First-principles data

With HISS, we obtain for In on the Au site in trigonal Ni$_{2}$AuSe$_{3}$ (P$\bar{3}$m1, trigonal) (1 in every 6 substituted) a DOS near E$_{F}$ (about ±0.4 eV) of 0.144 states/eV per atom.
With rVV10, we obtain for trigonal Hf$_{3}$Zr$_{2}$SSe$_{9}$ (P3m1, trigonal) a directionally averaged hole effective mass (harmonic mean) of 0.309 m_e, a Hill shear modulus of 23.15 GPa, a modulus of elasticity (Hill average) of 57.24 GPa, a C$_{11}$ of 112.3 GPa and a C$_{12}$ of 24.19 GPa.
With r2SCAN, we obtain for rhombohedral ScCu$_{4}$P$_{2}$ (R$\bar{3}$m, rhombohedral) a worst-axis ρ$_{0λ}$ of 24.3 ×10⁻¹⁶ Ω m².
Calculations on tetragonal LaPd$_{2}$Ga$_{2}$ (P4/nmm, tetragonal) with r2SCAN yield a spectral reflectance R(λ) at 450 nm of 44 %, a spectral reflectance R(λ) at 550 nm of 58 %, a spectral reflectance R(λ) at 633 nm of 66 % and a spectral reflectance R(λ) at 650 nm of 66 %.
Calculations on WRh4Pt4 (I4/mmm) with r2SCAN yield an atomic volume of 14.6 Å^3/atom.
With r2SCAN+rVV10, we obtain for glassy ZnO-Ga$_{2}$O$_{3}$-SiO$_{2}$-In$_{2}$O$_{3}$ (molar ratio 71.3:9.8:13.8:5.2) (remark: a learned potential made the glass) a vibrational specific heat (harmonic, T = 100 K) of 0.226 J/(g K), a vibrational specific heat (harmonic, T = 150 K) of 0.323 J/(g K), a vibrational specific heat (harmonic, T = 200 K) of 0.397 J/(g K), a vibrational specific heat (harmonic, T = 250 K) of 0.453 J/(g K), a vibrational specific heat (harmonic, T = 300 K) of 0.494 J/(g K) and a vibrational specific heat (harmonic, T = 400 K) of 0.548 J/(g K).
With r2SCAN+U, we obtain for monoclinic Y$_{2}$FeCrO$_{6}$ (P2$_{1}$/c, monoclinic) (calculated at 300 K) a 50% thermal conductivity accumulation frequency of 68 cm⁻¹ and a 90% thermal conductivity accumulation frequency of 215 cm⁻¹.
Calculations on orthorhombic HfRh$_{2}$Sn$_{2}$ (Pmmn, orthorhombic) with r2SCAN yield an E$_{f}$ of -0.69 eV atom⁻¹.